* ordered Ga0.5Al1.5NAs [Cm]: LDA unit cell volume (16 atoms) 244.6 Å³